1. Li8TaO6 [No. 2]: r2SCAN calculated Kane energy of the transition across the least direct gap 0.00 eV